L12 Mg$_3$In (Pm$\bar{3}$m) was studied in r²SCAN, where its principal component of the electric field gradient at the magnesium site equals -0.15 ×10²¹ V/m², its EFG asymmetry parameter η at the Mg site equals 0.00, its magnitude of C$_Q$(Mg) equals 0.729 MHz, its frequency of the uppermost Mg NQR line equals 0.219 MHz and its principal component of the electric field gradient at the indium site equals 0.00 ×10²¹ V/m².